Calculated properties

r2SCAN run on rhombohedral Ce3YAu8In4 [R-3m, No. 166] finished: unit-cell volume (hexagonal axes, 48 atoms) = 1064 Å³
r2SCAN run on tetragonal ordered Co4Si0.5Ge0.5 [P4/m, No. 83] finished: unit-cell volume = 111.1 Å³, number of atoms in the cell = 10